DFT results

compound; symmetry; system; method; remark; result
Ga2Al3B3N8; P-6m2, no. 187; -; rVV10; doubtful: it includes the strain energy of another functional's geometry; E_form -0.25 eV/atom
Hf2FeIn; P4/mmm, no. 123; -; MACE-MPA-0 (machine-learned potential); -; "modulus of rigidity (Hill average) 32.45 GPa; polycrystalline Young's modulus (Hill) 88.77 GPa; elastic stiffness c11 198.5 GPa; elastic stiffness c12 58.36 GPa; elastic stiffness c13 85.15 GPa; elastic stiffness c33 155.3 GPa"
Ba3HfTi2O9; Amm2, no. 38; -2.25% biaxial strain in (010), no Poisson relaxation; r2SCAN; -; computed lowest direct bandgap 3.114 eV
2H-molybdenum disulfide; -; pair made of a C-for-S substitution and a Nb-for-Mo substitution; HSE06; -; "Eb for C_S (q = 0) + Nb_Mo (q = -1) ⇌ (C_S–Nb_Mo) (q = -1) (isolated defects minus complex) -0.19 eV; Eb for C_S (q = -1) + Nb_Mo (q = -1) ⇌ (C_S–Nb_Mo) (q = -2) (isolated defects minus complex) -0.74 eV"
SrPt2InGe; P21/m; -; r2SCAN; -; "energy width ΔE of the hyperbolic window 0.00 eV; average interband ε₂ between 800 and 2500 nm 33"
Sc4BiSb2Se; P2/m; -; r2SCAN; -; Fermi-level DOS including spin-orbit effects 0.31 per eV per atom
orthorhombic ScGe2 (010) grown on zinc-blende AlSb (100); -; -; r2SCAN+rVV10; -; "shortest film–substrate distance 2.53 angstrom; potential step due to the interface dipole -0.07 eV"
LaMg8Ag4; I4/mmm, no. 139; -; r2SCAN; -; product of resistivity and electron mean free path along the least favourable axis 16.2 ×10⁻¹⁶ Ω m²
Y5RhS4; I4/mmm, no. 139; -; r2SCAN; -; E_form -1.95 eV/atom
In5SnBiSb2Te; P1, no. 1; -; optB86b-vdW; doubtful: it includes the strain energy of another functional's geometry; mixing enthalpy with respect to P1 In5SnSb3Te and P1 In5SnBi3Te 0.794 meV per atom
HoCuPb; P63/mmc; -; r2SCAN; -; E_form -0.43 eV/atom
SrIr3Si2; Imma, no. 74; -; r2SCAN; -; "real permittivity ε′ at 633 nm -0.55; dielectric loss factor ε″ at 633 nm wavelength 11"
Ca2CeWO6; R-3; -; r2SCAN+U shifted to the HSE06 gap; -; "index of refraction at 589 nm for light polarized perpendicular to the c-axis 2.09; refractive index along the c axis at 589 nm 2.20"
Cs2RbSbF6; Fm-3m; -; HSE06+BSE; -; "binding energy Eb of the lowest-energy direct exciton 1.587 eV; lowest optically allowed excitonic transition energy 3.715 eV; energy at which optical absorption first reaches 10 per micrometre 3.533 eV; 589 nm reflectivity 6.181 %; RI at 589 nm 1.662"
Eu(H2PO4)2·H2O; P-1, no. 2; -; r2SCAN+U; -; average spin moment ms per Eu site including the moments it induces 7 Bohr magnetons
chromium(III) tetraphosphate; P21/c, no. 14; -; r2SCAN+U; -; E_form -2.44 eV/atom